bcc Ta(110)/TiO2(100) [P4_2/mnm] by r2SCAN+rVV10 with HSE06 band edges (remark: this method failed a lab check: a barrier's change between two metals on one substrate) -> electron barrier 0.464 eV, hole barrier 2.91 eV
SrCa7Mn5Ti3O24 [Cm, monoclinic] by r2SCAN+U -> mean Bader charge (Sr) 1.60 e, mean Bader charge (Ca) 1.61 e, mean Bader charge (Mn) 2.02 e, mean Bader charge (Ti) 2.38 e, mean Bader charge (O) -1.26 e